Task: estimate the r²SCAN result for tetragonal Ti5ZnIn4 [P4/mmm].
Answer: CIE L* 76, CIELAB a* -2, CIE b* 4 and CIE 1976 a,b chroma 4

Task: estimate the r²SCAN result for inverse Heusler Fe2RhGe.
Answer: optical dielectric constant (real part, 633 nm) -8.6 and Im(ε) at 633 nm 25

Q: What does r²SCAN give for orthorhombic V2Ru5Ge [Pbam]?
A: The magnetization M is 0.00 μ_B/atom.

Task: estimate the SevenNet-l3i5 (machine-learned potential) result for LaLuS2 [R-3m].
Answer: c44 65.92 GPa, Poisson's ratio (Voigt–Reuss–Hill average) 0.329, speed of sound (longitudinal, polycrystalline) 4.650 km s⁻¹, vt (polycrystal) 2.347 km s⁻¹ and θD from the mean sound velocity 278.5 K

Task: estimate the PET-OMat-S (machine-learned potential) result for cubic K3TeF [Pm-3m].
Answer: speed of sound (longitudinal, polycrystalline) 3.580 km s⁻¹, vt (polycrystal) 2.132 km s⁻¹ and θD from the mean sound velocity 225.4 K

Task: estimate the r²SCAN result for tetragonal Mg5NiAu4 [P4/mmm].
Answer: modulus of elasticity in shear 32.9 GPa, modulus of elasticity in tension 88.3 GPa, negative ratio of transverse to axial strain 0.34, ρ 9.60 g cm⁻³, B 93.4 GPa and universal anisotropy 3.5

Q: What does r2SCAN+rVV10 give for a δ-Ni2Si(100)/cubic CaF2(111) junction (remark: this method failed a lab check: work of separation)?
A: The W_sep is 1.06 J/m².

Q: What does PET-OMat-S (machine-learned potential) give for In2AlAs2N [Imm2]?
A: The frequency of the lowest Γ-point optical mode (negative values denote imaginary frequencies) is 33.29 cm^-1.

Q: What does r²SCAN give for Ru2ZnSn [Fm-3m]?
A: The fractional change in magnetic moment per fractional change in volume is 3.25 and the B is 202 GPa.

Q: What does HSE give for rhombohedral Na3TaSeS3 [R3m]?
A: The calculated direct band gap is 4.16 eV, the bandgap calculated with spin–orbit coupling (SOC) is 3.98 eV and the calculated minimum direct band gap with spin-orbit coupling is 4.11 eV.

Q: What does r²SCAN give for monoclinic Zr10AgAu [C2/m]?
A: The frequency of the lowest Γ-point optical mode (negative values denote imaginary frequencies) is -27.18 cm^-1.

Task: estimate the r2SCAN+rVV10 result for hexagonal Ce3TiSb5 [P63/mcm].
Answer: volume magnetization μ0M 0.14 T and P(EF) 43 %

Q: What does r²SCAN give for monoclinic Sr3Rh4Cu2 [C2/m]?
A: The mean atoms-in-molecules (AIM) basin volume for Sr is 19.8 Å3, the mean atoms-in-molecules (AIM) basin volume for Rh is 24.4 Å3 and the mean atoms-in-molecules (AIM) basin volume for Cu is 18.7 Å3.

Q: What does r2SCAN+rVV10 shifted to the HSE06 gap give for orthorhombic SrSn4Te5 [Immm]?
A: The refractive index for 589 nm light polarised parallel to the a-axis is 3.80, the refractive index along the b axis at 589 nm is 3.37 and the index of refraction for c-polarized light (589 nm) is 4.18.

Task: estimate the r2SCAN with HSE06 band edges result for O on N's site in Mg3MoN4 [Pmn21] (site 4b at 0.23 0.68 0.6, in equilibrium with the phases into which the crystal would decompose) (remark: further charges may be stable).
Answer: formation energy at the VBM for charge state 0 2.19 eV

Q: What does DD-r2SCANH give for layered α-LiAlO2?
A: The bandgap difference (lowest direct − fundamental, DD-r2SCANH) is 0.10 eV.